Simulation summary

Formula & Symmetry & Functional & Result \\
\hline
Ba4 Ge4 H1 & P2$_{1}$/m & r2SCAN+rVV10 & cell volume V 530.1 Å³; number of atoms in the cell 18 \\
Au1 Ge1 Na2 & P6$_{3}$/mmc & r²SCAN & cell volume V (8 atoms) 177.1 Å³ \\
LiInS$_{2}$ (lithium thioindate) & P3m1 & PBEsol & cell volume V (4 atoms) 89.55 Å³; volume per atom 22.39 Å³ \\
Co1 Ga2 O6 Pt1 & R-3m & r2SCAN+U & cell volume V (hexagonal axes, Z = 12) 1292 Å³; volume per atom 10.77 Å³ \\
Ag1 Br3 Hg1 & Pmn2$_{1}$ & r2SCAN+rVV10 & cell volume V 281.4 Å³; number of formula units Z 2 \\
Fr1 La1 Se3 Zn1 & Cmcm & r2SCAN+rVV10 & cell volume V (24 atoms) 791.5 Å³ \\
Bi1 O6 Os1 Sr2 & R-3 & PBEsol & cell volume V (hexagonal axes, Z = 3) 431.5 Å³ \\
Pb5 S2 Se3 & I4/mmm & PBEsol & cell volume V (20 atoms) 547.0 Å³ \\
As4 Hf1 Pt4 Zr2 & I-42m & PBEsol & cell volume V (Z = 2) 448.4 Å³ \\
YSc2InN4 & P2/m & r²SCAN & cell volume V (Z = 1) 100.7 Å³ \\
tetragonal LaC2 & I4/mmm & BEEF-vdW & cell volume V 103.9 Å³; number of formula units Z 2 \\
FeSi-type RhSn & - & HISS & cell volume V 133.1 Å³; number of formula units Z 4; volume per atom 16.64 Å³ \\